Computed values

SevenNet-l3i5 (machine-learned potential) predicts that Rh2ZnIn2 in P4/mbm has an elastic stiffness coefficient c44 of 35.36 GPa, an isotropic Poisson ratio (VRH) of 0.429, a vL (polycrystal) of 3.913 km s⁻¹, a transverse acoustic velocity vT in polycrystalline form of 1.380 km s⁻¹ and an elastic Debye temperature θD of 178.7 K.

MACE-MPA-0 (machine-learned potential) gives ZrCo2P2 in No. 164 an elastic stiffness coefficient c44 of 97.50 GPa, an isotropic Poisson ratio (VRH) of 0.289, a vL (polycrystal) of 6.266 km s⁻¹, a transverse acoustic velocity vT in polycrystalline form of 3.412 km s⁻¹ and an elastic Debye temperature θD of 469.0 K.